compound & space group & system & method & remark & work function φ [eV] \\
\hline
TiCuIn & Cmcm & (001) surface, ending in TiCuIn over TiCuIn & DFT-r2SCAN & - & 4.2 \\
LaPtSi$_{2}$ & Cmcm & (010) surface, outermost layer half a plane of La, subsurface Pt & DFT-r2SCAN & - & 1.9 \\
NiAs-type CrTe & P63/mmc & (10-10) surface, ending in Te over 2 Cr & DFT-r2SCAN & - & 4.7 \\
Rh$_{3}$InBi$_{2}$ & P6/mmm & (20$\bar{2}$1) surface & r2SCAN+rVV10 & - & 4.4 \\
V2P5O16 & P2/c & (010) surface, ending in 2 O over 2 O & DFT-r2SCAN & - & 7.2 \\
TaMo3S4Se4 & Pm & sheet, 2 layers & r2SCAN+D3(BJ) & doubtful & 5.6 \\
La$_{2}$IrIn$_{8}$ & P4/mmm & (001) surface, outermost layer 2 In, subsurface LaIn & DFT-r2SCAN & - & 4.2 \\
VNi$_{8}$ & I4/mmm & (110) surface, thickness t = 10.4 Å & DFT-r2SCAN & - & 4.8 \\